DFT results

[r2SCAN shifted to the HSE06 gap] Hf2ZrPd4Sb4 in I-42m: zero-frequency electronic refractive index = 4.02, clamped-ion dielectric permittivity ε(∞) = 16.2, refractive index at 589 nm = 5.21, long-wavelength refractive-index anisotropy = 0.039, optical birefringence at 589 nm = 0.187, direct optical absorption onset E_onset at 1 μm⁻¹ = 1.34 eV
[HSE06] monoclinic ZrMo₂O₈ (zirconium molybdate) in C2/c, #15: computed band gap E_g = 4.40 eV
[r2SCAN] Sc2Rh5AlB2 in P4/mbm: computed band gap E_g = 0.00 eV
[r2SCAN] Y6Ru5Zn in Immm: average QTAIM charge of Y = 1.50 e, average QTAIM charge of Ru = -1.62 e, average QTAIM charge of Zn = -0.92 e
[r2SCAN] amorphous W64Mo36 (remark: a learned potential made the glass; some cells are partly ordered; not converged): Seebeck coefficient at 300 K = -1.3 μV/K
[HSE06] MgNbRuIn in F-43m: computed band gap E_g = 1.04 eV
[r2SCAN] orthorhombic Mn₅As₄ in Cmc2₁, #36: ω_p = 2.35 eV, square root of the mean-square Fermi velocity = 3.21 ×10⁵ m/s, ρλ = 34.2 ×10⁻¹⁶ Ω m², minimum plasma frequency = 1.72 eV, largest principal plasma frequency = 3.02 eV, ρλ along the most favorable axis = 22.4 ×10⁻¹⁶ Ω m²
[HSE06 with spin–orbit coupling] beta-sodium hydrogen sulfate, n-type carriers: 600 K Seebeck coefficient when doped to 1e+18 carriers per cubic centimeter = -504 μV/K, 600 K Seebeck coefficient when doped to 1e+19 carriers per cubic centimeter = -308 μV/K, 600 K Seebeck coefficient when doped to 1e+20 carriers per cubic centimeter = -131 μV/K
[PBEsol] rhombohedral Sr₂AsI in R-3m, #166, +1.5% [1-100] uniaxial strain: lowest optical phonon frequency at Γ (imaginary shown as negative) = 57.31 cm-1
[r2SCAN] monoclinic TlFeVSe₃ in P2₁/m, #11: shortest Fe–Se distance = 2.33 Å, shortest V–Se distance = 2.59 Å, shortest Tl–Se distance = 3.11 Å
[HSE06] orthorhombic NaMnPdO₄ in Imma, #74: max abs(m) in Mn atomic spheres = 3.40 μB
[PBEsol] orthorhombic BaMg₃O₄ in Cmmm, #65: computed band gap E_g = 2.09 eV
[r2SCAN] tetragonal BaSc₂Pt₂ in I4/mmm, #139: DOS at the Fermi level (SOC included) = 0.54 per eV per atom
[r2SCAN] monoclinic CaMg(TeO₃)₂ in C2/c, #15: ratio of bulk to shear moduli (K/G) = 2.08, P-wave velocity V_P = 3.91 km s⁻¹, transverse wave speed c_T = 2.12 km s⁻¹, average sound velocity = 2.36 km s⁻¹, characteristic Debye temperature Θ = 276 K, κ_ph,min = 0.70 W/mK
[HSE06] monoclinic LaZnB₅O₁₀ (lanthanum zinc pentaborate) in P2₁/c, #14, (001) surface, top layer BO (out of BO₂), then O (out of BO₂) and B, from the bulk band edges: surface EA = 1.17 eV
[r2SCAN+U] trigonal RbKUF₆ in P-31c, #163: hull distance = 93 meV/atom, ρ_calc = 3.99 g/cm³
[PET-OMat-S (machine-learned potential)] rhombohedral Ag₃AuSe₂ in R32, #155: VRH shear modulus G = 5.35 GPa, aggregate Young's modulus Y (VRH) = 15.33 GPa, c11 = 64.79 GPa, c12 = 45.95 GPa, c13 = 22.84 GPa, c33 = 47.75 GPa
[r2SCAN] PrFeGe3 in I4mm: absorption cross section per particle volume (C_abs/V) for a small sphere immersed in water, 400 to 700 nm = 11 μm²/μm³, absorption cross section per particle volume (C_abs/V) for a small sphere immersed in water, 700 to 1350 nm = 3.8 μm²/μm³
[r2SCAN] Mn3AuN in Pm-3m: DOS at the Fermi level = 0.27 per eV per atom
[BLYP] monoclinic KLa₂NbO₆ in C2/m, #12, biaxially strained by -2% in the (001) plane: computed band gap E_g = 3.89 eV
[r2SCAN+rVV10] monoclinic C₁₇H₁₈O₅ in C2, #5: m_e* = 40.00 m_0
[r2SCAN] tetragonal Mg₅Ag₄Zn in P4/mmm, #123: reflectance at 450 nm = 83 %, reflectance at 550 nm = 81 %, reflectance at 633 nm = 79 %, reflectance at 650 nm = 81 %
[r2SCAN+rVV10] BaMo6Te3S3 in P-6: principal EFG component V_zz at the S site = -2.52 ×10²¹ V/m², magnitude of C_Q(S) = 4.23 MHz, maximum sulfur nuclear quadrupole resonance (NQR) frequency = 2.20 MHz
[r2SCAN] trigonal Pm₆ZnSi₂S₁₄ in P3, #143: occupation n_5d per Pm atom = 1.8, occupation n_3d per Zn atom = 10, occupied Zn 3d band center relative to the valence band maximum = -6.03 eV, occupation n_3p per Si atom = 2.2, occupation n_3p per S atom = 4.7, occupied S 3p band center relative to the valence band maximum = -2.10 eV
[HSE06 with spin–orbit coupling] tetragonal AgAlTe₂ (silver aluminum telluride) in I-42d, #122, n-type carriers: 600 K Seebeck coefficient when doped to 1e+18 carriers per cubic centimeter = -339 μV/K, 600 K Seebeck coefficient when doped to 1e+19 carriers per cubic centimeter = -159 μV/K, 600 K Seebeck coefficient when doped to 1e+20 carriers per cubic centimeter = -71 μV/K
[r2SCAN+U] trigonal NiIr₂F₉ in P321, #150: Ni-site μ_spin magnitude (incl. SOC) = 1.75 μB, net spin moment μ_S from a spin-orbit calculation = 1.98 μB per formula unit
[r2SCAN] Na2Ge3P3 in C2/m, at 300 K: lattice thermal conductivity κ_L of an individual 100 nm crystallite along the a axis = 0.55 W/mK, lattice thermal conductivity κ_L of an individual 100 nm crystallite along the b axis = 2.8 W/mK, lattice thermal conductivity κ_L of an individual 100 nm crystallite along the c axis = 0.56 W/mK
[r2SCAN+rVV10 with HSE06 band edges] trigonal SnS₂(0001) deposited on rhombohedral MoS₂(0001): valence-band edge of SnS₂ above that of MoS₂ = -1.62 eV, conduction-band edge of SnS₂ above that of MoS₂ = -0.75 eV
[HSE06 with spin–orbit coupling] orthorhombic CaY₂S₄ in Pnma, #62, positive charge carriers (holes): 300 K Seebeck coefficient when doped to 1e+18 carriers per cubic centimeter = 505 μV/K, 300 K Seebeck coefficient when doped to 1e+19 carriers per cubic centimeter = 308 μV/K, 300 K Seebeck coefficient when doped to 1e+20 carriers per cubic centimeter = 129 μV/K, 300 K Seebeck coefficient when doped to 1e+21 carriers per cubic centimeter = 30 μV/K
[DD-RSH-CAM] cubic BaSr₃F₈ in Pm-3m, #221, F vacancy: (+/0) level relative to the valence band maximum = 9.82 eV, (+/0) level's depth below the conduction band minimum = 2.66 eV, (0/−) level relative to the valence band maximum = 11.22 eV, (0/−) level's depth below the conduction band minimum = 1.26 eV
[r2SCAN+rVV10] low-temperature germanium disulfide in Fdd2, #43: bulk modulus B = 23 GPa; vs experiment: GeS2 (amorphous): bulk modulus 13.5 GPa
[r2SCAN+rVV10] rhombohedral BaEuPBr in R3m, #160: normalized first moment of the occupied P 3p projected density of states about E_F = -1.92 eV, occupation n_4p per Br atom = 5.5, normalized first moment of the occupied Br 4p projected density of states about E_F = -5.65 eV